Simulation summary

| Compound | Symmetry | Theory | Result |
|---|---|---|---|
| Ti8GaC4 | I4/m | r2SCAN | nearest neighbours (Ti–C) 2.09 Å; nearest neighbours (Ti–Ga) 2.95 Å |
| V₃OF₁₁ | P1 | r2SCAN+U+rVV10 | nearest neighbours (V–O) 1.60 Å; nearest neighbours (V–F) 1.73 Å |
| Ca₂Y₂Au₃ | R3̄m | r2SCAN | nearest neighbours (Y–Au) 2.91 Å; nearest neighbours (Ca–Au) 3.08 Å |
| Sc3Mg3Pd2 | P-62m | r2SCAN | nearest neighbours (Sc–Pd) 2.80 Å; nearest neighbours (Mg–Pd) 2.98 Å |
| CaInMoF₆ | P3̄1c | r2SCAN+U | nearest neighbours (Mo–F) 2.07 Å; nearest neighbours (Ca–F) 2.27 Å; nearest neighbours (In–F) 2.74 Å |
| C₂₈H₂₂CuN₄O₆ | P1̄ | r2SCAN+rVV10 | nearest neighbours (H–C) 1.08 Å; nearest neighbours (C–O) 1.23 Å; nearest neighbours (N–C) 1.33 Å; nearest neighbours (C–C) 1.37 Å; nearest neighbours (Cu–O) 1.97 Å |
| GdO2 | C2/m | r2SCAN | nearest neighbours (O–O) 1.48 Å; nearest neighbours (Gd–O) 2.28 Å |
| Na₃NiSn₃O₈ | R3̄m | r2SCAN+U | nearest neighbours (Sn–O) 2.11 Å; nearest neighbours (Ni–O) 2.12 Å; nearest neighbours (Na–O) 2.42 Å |
| Na₂SeO₄ | Fddd | r2SCAN | nearest neighbours (Se–O) 1.65 Å; nearest neighbours (Na–O) 2.32 Å |
| Y₂RhCu₃ | Fmmm | r2SCAN | nearest neighbours (Cu–Cu) 2.36 Å; nearest neighbours (Rh–Cu) 2.47 Å; nearest neighbours (Y–Rh) 2.93 Å; nearest neighbours (Y–Cu) 3.01 Å |
| RbPtNpS₃ | Cmcm | r2SCAN+rVV10 | nearest neighbours (Pt–S) 2.36 Å; nearest neighbours (Np–S) 2.72 Å; nearest neighbours (Rb–S) 3.31 Å |
| V₃WRu₂ | Cmmm | r2SCAN | nearest neighbours (V–W) 2.59 Å; nearest neighbours (V–Ru) 2.61 Å |